compound; symmetry; theory; result
orthorhombic Y₂PdTe; Cmcm; r2SCAN+rVV10; "Y-4d N(E_F) per eV per Y atom 1.04; Pd-4d N(E_F) per eV per Pd atom 0.16; Te-5s N(E_F) per eV per Te atom 0.007; Te-5p N(E_F) per eV per Te atom 0.12"
cubic La₃Tl; Pm3̄m; r2SCAN meta-GGA; "La-5d N(E_F) per eV per La atom 1.12; La-4f N(E_F) per eV per La atom 0.12; Tl-6s N(E_F) per eV per Tl atom 0.006; Tl-6p N(E_F) per eV per Tl atom 0.54"